According to r2SCAN meta-GGA, C3 Ti2 V2 (C2/m, monoclinic) has an absolute value of the nuclear quadrupole coupling constant of vanadium of 7.27 MHz and a highest V NQR frequency of 1.52 MHz.
At the r2SCAN meta-GGA level, Cu1 In1 Ni2 (I4/mmm, tetragonal) shows an absolute value of the nuclear quadrupole coupling constant of copper of 9.33 MHz, a highest Cu NQR frequency of 4.67 MHz, an indium electric field gradient (Vzz) of -2.73 ×10²¹ V/m², a quadrupole asymmetry parameter for indium of 0.00, an absolute value of the nuclear quadrupole coupling constant of indium of 51.0 MHz and a highest In NQR frequency of 8.50 MHz.